InAl₄P₅ (space group Cm, No. 8) / DFT-HSE06 / hole eff. mass (directional harmonic avg.): 0.372 m_e / G_VRH: 47.46 GPa / polycrystalline Young's modulus (Hill): 120.3 GPa / ω_max(Γ) of the simulation cell: 448.2 cm⁻¹ / polycrystalline Poisson's ratio ν (Hill average): 0.267 / empirically estimated Vickers hardness: 7.166 GPa
Y2LuF3Br6 (space group C2/m) / rVV10 (remark: doubtful) / hole eff. mass (directional harmonic avg.): 1.693 m_e
RbK₂Cu₃P₂ (space group R3̄m, No. 166) / r2SCAN+rVV10 / hole eff. mass (directional harmonic avg.): 0.750 m_e
Sc₄SnSb₂Se (space group I4̄2m, No. 121) / DFT-r2SCAN (remark: doubtful) / hole eff. mass (directional harmonic avg.): 1.174 m_e
In2HfBr2I4 (space group C2/m) / DFT-PBEsol / hole eff. mass (directional harmonic avg.): 0.596 m_e
CaTiN2O8 (space group P-3) / AK13 / hole eff. mass (directional harmonic avg.): 1.786 m_e
GdAuF₆ (space group R3̄, No. 148) / DFT-HSE06 (remark: doubtful) / hole eff. mass (directional harmonic avg.): 1.344 m_e
double perovskite Cs₂NaYBr₆, (001)-plane biaxial strain: +1.6% / rSCAN (remark: doubtful) / hole eff. mass (directional harmonic avg.): 1.439 m_e
Li₂CdSiS₂Se₂ (space group Pc, No. 7) / DFT-r2SCAN / hole eff. mass (directional harmonic avg.): 1.008 m_e / median photon energy of the optical transitions: 6.718 eV / ΔE vs. Fmm2 order: -2.940 meV/atom
BaZrHf₂O₇ (space group C2, No. 5), in the BaZrTi₂O₇ lattice / AM05 (remark: doubtful) / hole eff. mass (directional harmonic avg.): 2.259 m_e
YSc₂GaN₄ (space group Pmmm, No. 47) / DFT-r2SCAN / hole eff. mass (directional harmonic avg.): 0.405 m_e
Cd₂HgZnSe₄ (space group P4̄m2, No. 115) / GLLB-SC / hole eff. mass (directional harmonic avg.): 0.170 m_e